Calculated properties

Formula  Symmetry  Method  Total magnetic moment [μB/formula unit]
HfNbNi2  P21/m, monoclinic  DFT (r2SCAN)  0.00